| Compound | Symmetry | Theory | Result |
|---|---|---|---|
| C4H6Ag2Mo4N6O13 | P-1 | r2SCAN+rVV10 | volume of the conventional unit cell (Z = 2) 795.2 Å³ |
| hexagonal N2 Ti3 Zn1 | P63/mmc | HISS | conventional cell volume 140.1 Å³; number of atoms in the cell 12 |
| monoclinic Al2 Cu2 S3 Se1 | C2 | SOGGA | volume of the unit cell (16 atoms) 298.1 Å³ |
| cubic Au1 Bi2 | Fm-3m | PBE | unit-cell volume 354.9 Å³; number of formula units Z 4 |
| Ag2VCl5Br | I4mm | r2SCAN | unit cell volume 528.1 Å³; number of formula units Z 2 |
| trigonal C1 Si2 Sn5 | P3m1 | r2SCAN | volume of the unit cell (Z = 1) 209.6 Å³ |
| monoclinic Bi2 O7 Si2 | C2/m | r2SCAN+D3(BJ)-ATM | volume of the unit cell 302.5 Å³; number of formula units Z 2 |
| NbO2F | Imma | PBEsol | unit cell volume (16 atoms) 242.2 Å³ |
| trigonal Cl6 Cs1 Eu2 | P-31m | r2SCAN+rVV10 | unit cell volume 329.2 Å³; number of atoms in the cell 9 |
| monoclinic S2 Si1 | C2 | PBE+D3 | volume of the unit cell (Z = 8) 615.0 Å³ |
| monoclinic Ge1 Si2 | Cm | PET-OMat-S (machine-learned potential) | conventional cell volume 513.9 Å³; number of atoms in the cell 24; volume per atom 21.41 Å³ |
| tetragonal As1 Ba4 Bi1 O1 | I4mm | r2SCAN | cell volume (Z = 2) 500.5 Å³ |